{"formula": "ordered Ba₀.₅Sr₀.₅CO₃", "sg": "C2/c", "case": "electron transport", "xc": "r2SCAN + SOC", "Seebeck coefficient at 300 K (doping 1e+18 per cm³) [μV/K]": -575, "Seebeck coefficient at 300 K (doping 1e+19 per cm³) [μV/K]": -378, "Seebeck coefficient at 300 K (doping 1e+20 per cm³) [μV/K]": -194, "Seebeck coefficient at 300 K (doping 1e+21 per cm³) [μV/K]": -55}
{"formula": "double perovskite Ba₂CaMoO₆", "case": "electron transport", "xc": "r2SCAN + SOC", "Seebeck coefficient at 300 K (doping 1e+18 per cm³) [μV/K]": -600, "Seebeck coefficient at 300 K (doping 1e+19 per cm³) [μV/K]": -402, "Seebeck coefficient at 300 K (doping 1e+20 per cm³) [μV/K]": -212, "Seebeck coefficient at 300 K (doping 1e+21 per cm³) [μV/K]": -70}
{"formula": "copper magnesium tin selenide", "sg": "I-42m", "case": "electron transport", "xc": "r2SCAN + SOC", "remark": "The undoped crystal's own electrons and holes change the coefficient by 10 μV/K or more up to 10¹⁸ per cm³ at 600 K and up to 10¹⁹ at 900 K, and the second set's often at heavier doping and lower temperature too. Those values hang on the gap, and on giving electrons and holes the same relaxation time. r2SCAN usually makes a gap too narrow. HSE06 gives these bands a gap of 0.91 eV", "Seebeck coefficient at 300 K (doping 1e+18 per cm³) [μV/K]": -167, "Seebeck coefficient at 300 K (doping 1e+19 per cm³) [μV/K]": -64, "Seebeck coefficient at 300 K (doping 1e+20 per cm³) [μV/K]": -37}
{"formula": "CuHg₂AlS₄", "sg": "I-4", "case": "electron transport", "xc": "r2SCAN + SOC", "remark": "The undoped crystal's own electrons and holes change the coefficient by 10 μV/K or more up to 10¹⁸ per cm³ at 600 K and up to 10¹⁹ at 900 K, and the second set's often at heavier doping and lower temperature too. Those values hang on the gap, and on giving electrons and holes the same relaxation time. r2SCAN usually makes a gap too narrow. HSE06 gives these bands a gap of 1.33 eV", "Seebeck coefficient at 300 K (doping 1e+18 per cm³) [μV/K]": -223, "Seebeck coefficient at 300 K (doping 1e+19 per cm³) [μV/K]": -80, "Seebeck coefficient at 300 K (doping 1e+20 per cm³) [μV/K]": -26}